tetragonal Rb2SBr4 (#139)
functional: PBEsol
cell volume V (Z = 2): 510.0 Å³

CuScW2O8 (C2/c)
functional: PET-OMat-S (machine-learned potential)
volume of the unit cell: 572.0 Å³
number of atoms in the cell: 48

tetragonal Ti-Zn-Al compound TiZn2Al (#123)
functional: PBEsol
cell volume V: 58.10 Å³
number of atoms in the cell: 4

Ni38TeO40 (Cm)
functional: r2SCAN+U
volume of the unit cell: 1484 Å³
number of formula units Z: 2
volume per atom: 9.390 Å³